At the r2SCAN level, Ru₂Ni (Fm3̄m) shows a volume of the conventional unit cell of 172.1 Å³ and a number of formula units Z of 4. According to PBEsol, YScO3 (P3m1) has a unit cell volume of 60.53 Å³ and a number of formula units Z of 1.